First-principles data

With r2SCAN meta-GGA, we obtain for Ca2AlRhO5 (space group Cmc21) a Kurtz–Perry effective second-harmonic generation coefficient dKP of 2.55 pm/V, a maximum SHG coefficient d for parallel pump and harmonic polarizations of 4.13 pm/V and a Miller's rule coefficient Δ of 0.050 pm/V.

With r2SCAN meta-GGA, we obtain for rhombohedral AlSiP (space group #160) (600 K) an ω at 50% κph accumulation of 108 cm^-1 and an ω at 90% κph accumulation of 211 cm^-1.